Computed values

At the r2SCAN+rVV10 level, Na3PaGe2Se6 in No. 12 shows a formation energy of -1.08 eV per atom. At the LDA level, K2SrMgBi2 in No. 115 shows a lowest optical phonon at the zone centre (negative if imaginary) of 48.41 cm⁻¹. According to r2SCAN+U, InCrTaO6 in No. 102 has a calculated band gap of 0.46 eV. At the OFR2 level, TiWPtAl3 in No. 38 shows a formation energy of -0.49 eV per atom. According to r²SCAN, the (10-11) surface of Zr5Ga3 in P63/mcm (ending in half a plane of Zr over Ga, Zr, ZrGa, Zr, Ga and 2 Zr) has a work function of 3.52 eV. At the PBEsol level, LaY2Cu3O6 in No. 12 shows a volume of 15.9 Å³ per atom. At the r²SCAN level, Sc10Ga3Bi3 in P-62m (remark: metallic, and in good metals electrons carry most of the heat) shows a bulk over shear modulus of 1.43, a longitudinal sound speed of 4.96 km/s, a transverse sound speed of 2.98 km/s, a mean sound speed of 3.30 km/s, a Debye temperature of 347 K and a minimum lattice thermal conductivity of 0.76 W/(m K). According to r²SCAN, Y3Pt2Ga4 in No. 12 has an absorption of a small sphere in water (400 to 700 nm) of 19 μm²/μm³ and an absorption of a small sphere in water (700 to 1350 nm) of 4.4 μm²/μm³.